Simulation summary

| formula | symmetry | functional | result |
|---|---|---|---|
| HfZrS4 | P2/m | PBE+D3(BJ) | unit cell volume 130.4 Å³; number of formula units Z 1; volume per atom 21.73 Å³ |
| W₃VC₂N₂ | R3̄m, #166 | AM05 | unit cell volume (hexagonal axes) 233.3 Å³; number of atoms in the cell 24 |